r2SCAN for the defects, against the other code's G0W0 band edges gives triclinic NbSbO4 [P-1] a Fermi-level limit for hole doping measured upward from the one-shot GW valence band top of 1.57 eV.